DFT results

[DFT (PBEsol)] orthorhombic Li4RbCsP2 (Pmm2): electron effective mass m* = 0.27 m_e
[DFT (r2SCAN)] monoclinic V2NdK3O8 (P21/m): electron effective mass m* = 15.00 m_e
[DFT (r2SCAN)] tetragonal PdLu2BaO5 (P4/mbm): electron effective mass m* = 2.70 m_e
[r²SCAN+rVV10] tetragonal Ga2SiTe (I-42d): electron effective mass m* = 0.37 m_e
[r²SCAN+rVV10] trigonal PbTlCsBr6 (P312): electron effective mass m* = 1.40 m_e
[r²SCAN+rVV10] monoclinic C14H15N3O (P21): electron effective mass m* = 1.60 m_e
[DFT (r2SCAN)] trigonal RhNa2RbH6 (P-3m1): electron effective mass m* = 0.65 m_e
[DFT (r2SCAN)] rhombohedral Fr3B12H12Br (R-3m): electron effective mass m* = 0.40 m_e
[rVV10] triclinic C10H8Cl2F2N2Pt (P-1), at 0.5 GPa: electron effective mass m* = 1.93 m_e
[r²SCAN+rVV10] monoclinic Ba3Sb4Se9 (P21/c): electron effective mass m* = 0.54 m_e
[DFT (r2SCAN)] TlCaRhF6 (Imma): electron effective mass m* = 2.30 m_e
[r²SCAN+rVV10] tetragonal CuAcCl4 (I41/a): electron effective mass m* = 1.20 m_e